{"formula": "TiAl(101) bonded to Ta2Si(112)", "xc": "r2SCAN+rVV10", "work of separation [J m-2]": 3.91, "effective work of adhesion min(W_sep, 2γ_metal) [J m-2]": 3.91, "angle of contact [deg]": 25, "interfacial spacing d [Å]": 1.95}
{"formula": "P-3m1 BaMg2As2(0001) on Fm-3m K2PdCl6(111)", "xc": "r2SCAN+rVV10", "work of separation [J m-2]": 0.85, "minimum atom–atom distance between film and substrate [Å]": 2.30, "interface dipole [eV]": -1.86}
{"formula": "P2_13 ZrOS(110) on a F-43m BP(110) substrate", "xc": "r2SCAN+rVV10", "work of separation [J m-2]": 1.13, "minimum atom–atom distance between film and substrate [Å]": 1.96, "interface dipole [eV]": -0.48}
{"formula": "CuAu(101) bonded to rutile-structured SiO2(100)", "xc": "r2SCAN+rVV10", "remark": "this method failed a lab check: a work of adhesion's change between two substrates", "work of separation [J m-2]": 0.37, "effective work of adhesion min(W_sep, 2γ_metal) [J m-2]": 0.37, "angle of contact [deg]": 137}
{"formula": "Pm-3m FeCo(110) on a Fd-3m ZnAl2O4(110) substrate", "xc": "r2SCAN+rVV10", "remark": "this method failed a lab check: work of separation", "work of separation [J m-2]": 1.46}
{"formula": "P4/mmm NbRu(101) on Fm-3m InTe(100)", "xc": "r2SCAN+rVV10", "work of separation [J m-2]": 2.41, "minimum atom–atom distance between film and substrate [Å]": 2.64, "work function of NbRu minus that of InTe [eV]": 0.0643}
{"formula": "Pbcn Mo2C(101) on a P6_3/mmc YSF(0001) substrate", "xc": "r2SCAN+rVV10", "remark": "this method failed a lab check: work of separation", "work of separation [J m-2]": 1.19}
{"formula": "I41/a SrMoO4(112) on R-3m RbHoO2(10-14)", "xc": "r2SCAN+rVV10", "work of separation [J m-2]": 0.869, "minimum atom–atom distance between film and substrate [Å]": 2.51, "interface dipole [eV]": 2.07}
{"formula": "Re(0001) on CdF2(110) (fluorite structure)", "xc": "r2SCAN+rVV10", "remark": "this method failed a lab check: a work of adhesion's change between two substrates", "work of separation [J m-2]": 1.27, "effective work of adhesion min(W_sep, 2γ_metal) [J m-2]": 1.27, "angle of contact [deg]": 127}
{"formula": "I-42d CuAlS2(101) on R-3m B6As(01-12)", "xc": "r2SCAN+rVV10", "work of separation [J m-2]": 1.68, "minimum atom–atom distance between film and substrate [Å]": 1.84, "interface dipole [eV]": 0.351}
{"formula": "Fm-3m Mg2Ge(110) on an I-42d CuGaS2(110) substrate", "xc": "r2SCAN+rVV10", "work of separation [J m-2]": 0.899, "minimum atom–atom distance between film and substrate [Å]": 2.40, "interface dipole [eV]": -0.815}
{"formula": "Pnma YF3(010) on F-43m YNiBi(110)", "xc": "r2SCAN+rVV10", "work of separation [J m-2]": 0.73, "minimum atom–atom distance between film and substrate [Å]": 2.29, "interface dipole [eV]": -0.07}
{"formula": "P6_3mc BeO(11-20) on a P2_12_12_1 Ag2SiO3(001) substrate", "xc": "r2SCAN+rVV10", "work of separation [J m-2]": 1.07, "minimum atom–atom distance between film and substrate [Å]": 1.57, "interface dipole [eV]": 0.789}
{"formula": "Co(0001) bonded to LaAlO3(10−14)", "xc": "r2SCAN+rVV10", "remark": "this method failed a lab check: a work of adhesion's change between two substrates", "work of separation [J m-2]": 1.42, "effective work of adhesion min(W_sep, 2γ_metal) [J m-2]": 1.42, "angle of contact [deg]": 116}
{"formula": "In(101) bonded to Nb2O5(111)", "xc": "r2SCAN+rVV10", "remark": "this method failed a lab check: a work of adhesion's change between two substrates", "work of separation [J m-2]": 0.49, "effective work of adhesion min(W_sep, 2γ_metal) [J m-2]": 0.49, "angle of contact [deg]": 93}
{"formula": "Pa-3 PtAs2(100) on an I4/mmm Ba2SnO4(001) substrate", "xc": "r2SCAN+rVV10", "work of separation [J m-2]": 0.452, "minimum atom–atom distance between film and substrate [Å]": 1.88, "interface dipole [eV]": 4.41}